B4As3P (I-42m, tetragonal) / HSE06 hybrid DFT / lattice contribution to the thermal conductivity at 300 K, maximum over all directions (Boltzmann transport, HSE06): 361.70 W/mK
rock-salt magnesium sulphide (Fm-3m, cubic), temperature: 300 / HSE06 hybrid DFT / lattice contribution to the thermal conductivity at 300 K, maximum over all directions (Boltzmann transport, HSE06): 15.73 W/mK / mean phonon thermal conductivity κph at 300 K for isotopically pure material (Boltzmann transport, HSE06): 16.45 W/mK / 4ph share of the total scattering rate of heat-carrying phonons at 300 K (HSE06 phonon BTE): 20.9 % / phonon mean free path at 50% cumulative lattice thermal conductivity at 300 K (BTE, HSE06): 16.9 nm / lattice thermal conductivity κa at 300 K (Boltzmann transport, HSE06 hybrid functional): 15.73 W/mK / BTE-calculated LTC along the b axis at 300 K using HSE06: 15.73 W/mK
9R-barium metasilicate, temperature: 300 / HSE06 hybrid DFT / lattice contribution to the thermal conductivity at 300 K, maximum over all directions (Boltzmann transport, HSE06): 5.84 W/mK / mean phonon thermal conductivity κph at 300 K for isotopically pure material (Boltzmann transport, HSE06): 4.15 W/mK / 4ph share of the total scattering rate of heat-carrying phonons at 300 K (HSE06 phonon BTE): 6.2 % / phonon mean free path at 50% cumulative lattice thermal conductivity at 300 K (BTE, HSE06): 22.0 nm / lattice thermal conductivity κa at 300 K (Boltzmann transport, HSE06 hybrid functional): 3.28 W/mK / BTE-calculated LTC along the b axis at 300 K using HSE06: 3.28 W/mK
Al10NiMgTl2F36 (P-1, triclinic), temperature: 300 / HSE06 hybrid DFT (remark: without scattering by spins) / lattice contribution to the thermal conductivity at 300 K, maximum over all directions (Boltzmann transport, HSE06): 3.07 W/mK / mean phonon thermal conductivity κph at 300 K for isotopically pure material (Boltzmann transport, HSE06): 2.60 W/mK / lattice thermal conductivity κa at 300 K (Boltzmann transport, HSE06 hybrid functional): 2.60 W/mK / BTE-calculated LTC along the b axis at 300 K using HSE06: 2.71 W/mK / HSE06 lattice thermal conductivity κ_lat in the c direction at 300 K from the phonon Boltzmann equation: 3.05 W/mK
Cr3FeMn2O8 (R-3m, rhombohedral), temperature: 300 / HSE06 hybrid DFT (remark: without scattering by spins) / lattice contribution to the thermal conductivity at 300 K, maximum over all directions (Boltzmann transport, HSE06): 26.46 W/mK / mean phonon thermal conductivity κph at 300 K for isotopically pure material (Boltzmann transport, HSE06): 26.45 W/mK / lattice thermal conductivity κa at 300 K (Boltzmann transport, HSE06 hybrid functional): 26.46 W/mK / BTE-calculated LTC along the b axis at 300 K using HSE06: 26.46 W/mK / HSE06 lattice thermal conductivity κ_lat in the c direction at 300 K from the phonon Boltzmann equation: 26.13 W/mK
hafnium diselenide (P-3m1, trigonal), temperature: 300 / HSE06+D3 / lattice contribution to the thermal conductivity at 300 K, maximum over all directions (Boltzmann transport, HSE06): 12.34 W/mK / mean phonon thermal conductivity κph at 300 K for isotopically pure material (Boltzmann transport, HSE06): 9.42 W/mK / 4ph share of the total scattering rate of heat-carrying phonons at 300 K (HSE06 phonon BTE): 5.2 % / phonon mean free path at 50% cumulative lattice thermal conductivity at 300 K (BTE, HSE06): 65.6 nm / lattice thermal conductivity κa at 300 K (Boltzmann transport, HSE06 hybrid functional): 12.34 W/mK / BTE-calculated LTC along the b axis at 300 K using HSE06: 12.34 W/mK
GaIn2Cu3Se6 (C2, monoclinic) / HSE06 hybrid DFT / lattice contribution to the thermal conductivity at 300 K, maximum over all directions (Boltzmann transport, HSE06): 5.37 W/mK
calcite-type indium orthoborate / HSE06 hybrid DFT / lattice contribution to the thermal conductivity at 300 K, maximum over all directions (Boltzmann transport, HSE06): 16.15 W/mK